When Ba6NiPtAu2 [R3] is calculated with r2SCAN, the DOS(EF) is 0.46 per eV per atom. When Cr8Ru [I4/mmm] is calculated with r2SCAN, the average DOS within approximately ±0.4 eV of the Fermi level is 0.864 states/eV per atom. When MgHg3ZnTe5 [R3m, #160] (uniaxial [11-20] strain of +2.4%, laterally clamped) is calculated with PBEsol, the lowest optical phonon frequency at Γ (imaginary shown as negative) is 17.42 cm-1. We ran r2SCAN+rVV10 on a-(HfO2)0.95(SiO2)0.05 (remark: a learned potential made the glass) and found that its Cahill-Pohl minimum thermal conductivity at 300 K is 0.87 W/mK, its glass-limit thermal conductivity from Cahill's formula for T ≫ ΘD is 0.95 W/mK, its longitudinal wave velocity is 4.53 km s⁻¹ and its shear wave velocity is 2.34 km s⁻¹. We ran PET-OMat-S (machine-learned potential) on GaSbO4 [C2/m] (+2.25% shear strain between [010] and [001]) and found that its E(ε) − E(0) is 0.910 meV atom⁻¹ and its τ is 0.993 GPa. We ran r2SCAN on La2EuPt3Pb3 [Amm2] and found that its D(EF) with spin-orbit interaction is 0.55 per eV per atom. When AgSF [P-1, #2] is calculated with r2SCAN, the C11 is 101 GPa, the C12 is 62.5 GPa, the C13 is 57.2 GPa, the C22 is 52.8 GPa, the C23 is 53.9 GPa and the C33 is 84.3 GPa. We ran r2SCAN + SOC on electrons in LaAgPb [P63mc] (remark: The undoped crystal's own electrons and holes change the coefficient by 10 μV/K or more up to 10²¹ per cm³ at 300 K, up to 10²¹ at 600 K and up to 10²¹ at 900 K, and the second set's often at heavier doping and lower temperature too. Those values hang on the overlap, and on giving electrons and holes the same relaxation time. r2SCAN can close a real gap) and found that its Seebeck coefficient at 600 K and a carrier concentration of 1e+18 cm⁻³ is -44 μV K⁻¹, its Seebeck coefficient at 600 K and a carrier concentration of 1e+19 cm⁻³ is -46 μV K⁻¹, its Seebeck coefficient at 600 K and a carrier concentration of 1e+20 cm⁻³ is -61 μV K⁻¹ and its Seebeck coefficient at 600 K and a carrier concentration of 1e+21 cm⁻³ is -74 μV K⁻¹. We ran r2SCAN+U+rVV10 shifted to the HSE06 gap on TlCaMnBr5 [C2/c, #15] and found that its refractive index (589 nm, 21° from c) is 1.88, its refractive index n at 43° from [100] (λ = 589 nm) is 1.92 and its index of refraction for b-polarized light (589 nm) is 1.92. We ran rev-vdW-DF2 on Co2Al5 [P63/mmc, #194] and found that its magnetization M is 0.00 μB per atom. When Ca3HoSb3 [Cc, #9] is calculated with r2SCAN+rVV10, the electron effective mass mn* (density of states) is 3.3 m₀, the 300 K effective density of conduction-band states NC is 1.5e+20 cm^-3, the E_CB2 − E_CB1 is 0.00 eV, the mh* is 0.29 m₀, the density of states effective mass of holes is 0.40 m₀ and the hole effective density of states (Nv) at 300 K is 6.4e+18 cm^-3. When Cs2NaMn(CN)6 [P21/c] is calculated with r2SCAN, the cesium 5p occupation number per atom is 6.0, the mean energy of the filled cesium 5p states measured from the valence band edge is -7.84 eV, the manganese 3d occupation number per atom is 5.5, the mean energy of the filled manganese 3d states measured from the valence band edge is -3.11 eV, the carbon 2p occupation number per atom is 2.5 and the mean energy of the filled carbon 2p states measured from the valence band edge is -4.20 eV. When the (11-20) surface plane of CsLaTe2 [R-3m, #166] (14.1 Å slab) is calculated with BEEF-vdW (remark: doubtful: it includes the strain energy of another functional's geometry), the specific surface energy is 0.42 J/m^2. When K2CuBi [Cmcm, #63] is calculated with PBEsol, the lowest optical phonon frequency at Γ (imaginary shown as negative) is -32.12 cm-1. We ran r2SCAN on YRuB2 [Pnma, #62] and found that its principal EFG component Vzz at the Y site is 4.09 ×10²¹ V/m², its quadrupole asymmetry parameter for yttrium is 0.46, its principal EFG component Vzz at the Ru site is 6.13 ×10²¹ V/m², its quadrupole asymmetry parameter for ruthenium is 0.85, its magnitude of e²qQ/h at the Ru site is 68.2 MHz and its position of the highest-frequency peak in the ruthenium NQR spectrum is 18.5 MHz. When La2Sc2Sn2O [I4/mmm, #139] is calculated with r2SCAN, the D(EF) with spin-orbit interaction is 0.31 per eV per atom.